First-principles data

compound & symmetry & method & remark & spin moment of Ni [μB] \\
\hline
Nd3Ni13B2 & P6/mmm, no. 191 & HSE06+D3 & 4f moments left out & 0.77 \\